[PBE] vacancy-ordered double perovskite cesium hexachlorotungstate(IV): unit cell volume = 1199 Å³, number of atoms in the cell = 36